DFT results

Calculations on ullmannite-type IrSbSe with r2SCAN yield a volume of 20.1 Å³ per atom.
With r²SCAN+rVV10, we obtain for InSbS3 [C2/m] (remark: has imaginary modes) a most imaginary phonon frequency of -62 cm-1, a highest phonon frequency of 329 cm-1 and a highest longitudinal phonon frequency at gamma of 324 cm-1.
With LDA, we obtain for RbAgTe [P-6m2] an energy of formation of -0.60 eV per atom.
Calculations on Sc2NiGe [P21/m] with r2SCAN yield a shear modulus of 56 GPa and a Young's modulus of 142 GPa.
Calculations on Y8NSe4S3 [R-3m] with r2SCAN yield a states at the Fermi level per eV per atom of its element (Y 4d) of 0.62, a states at the Fermi level per eV per atom of its element (N 2p) of 0.059, a states at the Fermi level per eV per atom of its element (Se 4p) of 0.084 and a states at the Fermi level per eV per atom of its element (S 3p) of 0.051.
Calculations on HgCo(SeCN)4 [I-4] with r2SCAN yield an energy above hull of 357 meV/atom, a cohesive energy of 4.39 eV/atom, a density of 3.65 g/cm³ and a formation energy with spin-orbit coupling of 0.242 eV/atom.
With r2SCAN, we obtain for Ca3Ce2TiP6 [C2/m] an electron mass (at 5° from [101]) of 0.55 m_e, an electron mass (along b) of 0.71 m_e and an electron mass (at 5° from [10−1]) of 1.1 m_e.
Calculations on La3Ni3Cu [Cmcm] with r2SCAN yield a volume of 20.4 Å³ per atom.
Calculations on a neutral N vacancy in a sheet of GaBNP (32-atom cell, from the pure elements) with r2SCAN (remark: doubtful: it includes the strain energy of another functional's geometry) yield a defect formation energy of 3.71 eV.
Calculations on RbSn [I4_1/acd] with r2SCAN yield an energy of formation of -0.37 eV per atom.
With r2SCAN, we obtain for LiIrS2 [P-3m1] (remark: doubtful) a mean electron mass of 0.58 electron masses.
With r2SCAN, we obtain for HfNi4Ru [F-43m] a magnetisation of 0.41 T and a spin polarisation at Fermi level of -66 %.
With r²SCAN+rVV10, we obtain for amorphous Ge43As9Te25Se23 (remark: a learned potential made the glass) a density of 5.082 g/cm³, a Young's modulus of 28.120 GPa, a mean coordination of 2.943, a mean bond length of 2.556 Å and a formation energy of -0.018 eV/atom.
Calculations on AlB2-type MnB2 [P6/mmm] with r2SCAN yield a states at the Fermi level per eV per atom of its element (Mn 3d) of 0.15 and a states at the Fermi level per eV per atom of its element (B 2p) of 0.031.
With r²SCAN+rVV10, we obtain for VWTe4 [Cm] an elastic constant (C11) of 50.9 GPa, an elastic constant (C12) of 23.9 GPa, an elastic constant (C13) of 28.3 GPa, an elastic constant (C22) of 128 GPa, an elastic constant (C23) of 31.1 GPa and an elastic constant (C33) of 123 GPa.
Calculations on CeFeCo3Cu [P-6m2] with r2SCAN yield a volume of 14.2 Å³ per atom.
With r²SCAN+rVV10, we obtain for tetragonal Cr5B3(112) grown on trigonal dititanium oxide (10-10) a work of separation of 5.37 J/m², a shortest distance across of 2.11 Å and a contact potential of 1.48 eV.
Calculations on Ca2CuZn [P4/mmm] with r2SCAN yield a field gradient Vzz (Ca) of 0.13 ×10²¹ V/m², a field gradient's asymmetry (Ca) of 0.32, a quadrupole coupling size (Ca) of 0.130 MHz, a highest NQR line (Ca) of 0.028 MHz, a field gradient Vzz (Cu) of 0.86 ×10²¹ V/m² and a field gradient's asymmetry (Cu) of 0.00.
Calculations on substitutional Sc on the Mg site (Sc_Mg) in LiMg2RuH7 [P6_3/mmc] (assuming phase equilibrium with the bulk decomposition products) with r²SCAN with HSE06 band edges yield a formation energy with Fermi level in mid gap of -0.28 eV.
Calculations on SrCo2Al3 [P6/mmm] with SevenNet-l3i5 (machine-learned potential) yield a lowest optical phonon at the zone centre (negative if imaginary) of 90.87 cm⁻¹.
With r²SCAN+rVV10, we obtain for K2NaBiCl6 [P2_1/c] a quadrupole coupling size (Na) of 0.475 MHz, a highest NQR line (Na) of 0.264 MHz, a field gradient Vzz (Bi) of -2.50 ×10²¹ V/m², a field gradient's asymmetry (Bi) of 0.62, a quadrupole coupling size (Bi) of 25.5 MHz and a highest NQR line (Bi) of 4.12 MHz.
Calculations on TlBS3 [P2_1/c] (temp. 300 K) with r2SCAN yield a median free path (heat carriers) of 1.9 nm, a median speed (heat carriers) of 1.6 km/s and a median lifetime (heat carriers) of 1.3 ps.
Calculations on a N–Ge defect pair (N_O–Ge_La) in hexagonal La2O3 with PBE0 (remark: Ge_La–N_O(+8) may not be converged; Ge_La–N_O(+6) may not be converged) yield a transition level above valence band (+8/+6) of 0.76 eV.
With Boltzmann equation in PET-MAD, on a structure that the potential relaxed and DFT didn't, we obtain for Na3TlPd10Se12 [Amm2] (temperature: 300) a share of the lattice thermal conductivity that is tunnelling between modes at 300 K by the Boltzmann equation in a learned potential of 28.37 %, a share of the heat-carrying phonons' scattering that is by four-phonon collisions at 300 K by the Boltzmann equation in a learned potential of 16.1 %, a free path beyond which half of the heat is carried at 300 K by the Boltzmann equation in a learned potential of 9.9 nm, a lattice thermal conductivity along a at 300 K by the Boltzmann equation in a learned potential of 0.85 W/(m K), a lattice thermal conductivity along b at 300 K by the Boltzmann equation in a learned potential of 0.74 W/(m K) and a lattice thermal conductivity along c at 300 K by the Boltzmann equation in a learned potential of 0.79 W/(m K).